Formula	Space group	Method	Magnetic moment [μB/formula unit]
MgNi4Cu	F-43m	PBEsol	0.00